Computed values

formula & space group & method & result \\
\hline
TaNbOs$_8$ & C2, #5 & DFT (r2SCAN) & bulk elastic modulus 363 GPa \\
K3Tl2InO6 & C2/m & r²SCAN + spin-orbit coupling & magnitude of the valence-band spin splitting 0.00 meV; valence-band spin-splitting coefficient α 0.00 eV Å; CB spin splitting 0.00 meV; spin-splitting parameter α of the conduction band 0.00 eV Å \\